Computed values

formula  space group  method  remark  result
cubic Cr7NaO12  Im-3  PBE+U  another spin order may be lower  total spin moment per formula unit 19.0 μB
cubic OZn2Zr3  P4132  r²SCAN  -  magnetic moment 0.63 μB/formula unit
cubic CV3Zr3  Fd-3m  PBE  -  net moment 0.00 μB per formula unit
Sc6ReTe2  P-62m  r²SCAN  -  magnetic moment 0.00 μB/formula unit
PbFCl-type BiBrO  -  HSE06+D3  -  total magnetic moment per formula unit 0.00 μB
hexagonal CsH6RbV2  P-6m2  HSE06  -  net magnetic moment per formula unit 0.00 μB
monoclinic BiSe2  C2/m  r2SCAN+rVV10  -  net magnetic moment 0.00 μB per formula unit
cubic MnNbRu2  Fm-3m  r²SCAN  -  net moment per formula unit 0.00 μB
tetragonal Co8MoV  P4/m  PBEsol  another spin order may be lower  magnetic moment 7.20 μB/formula unit
orthorhombic B4ReZr  Cmmm  r²SCAN  -  net moment 0.00 μB per formula unit
trigonal AlCoCu  P3m1  r²SCAN  another spin order may be lower  total magnetic moment 1.41 μB/formula unit
trigonal Be4GeTe5  P3m1  HSEsol  -  net magnetic moment per formula unit 0.00 μB
triclinic Al4CuF30In5  P-1  r2SCAN+rVV10  -  net moment 0.00 μB/formula unit
monoclinic CdFeO8Te3  C2  PBE+U  -  magnetic moment 0.00 μB per formula unit
monoclinic Bi2FeNaS5  P2/m  r²SCAN  -  net magnetic moment per formula unit 0.00 μB
V2OH2F2  C2/c  LDA  another spin order may be lower  net moment 4.00 μB/formula unit